Simulation summary

compound  space group  case  functional  result
Sn7Ge9  P3m1  -  DFT-PBEsol  frequency of the lowest Γ-point optical mode (negative values denote imaginary frequencies) 21.95 1/cm
LiLa4CoO8  Cmmm, orthorhombic  -  hybrid DFT (HSE06)  calculated electronic band gap 3.5 eV
ordered CuGaTe0.5S1.5  C2, monoclinic  at a temperature of 600 K  DFT (r2SCAN)  phonon thermal conductivity in the a direction inside one 100 nm grain 2.1 W/(m·K); lattice thermal conductivity κL of an individual 100 nm crystallite along the b axis 1.8 W/(m·K); single-grain lattice thermal conductivity κl (c axis, 100 nm grain) 2.0 W/(m·K)
LiTiCoSi  F-43m, cubic  -  hybrid DFT (HSE06)  calculated electronic band gap 2.0 eV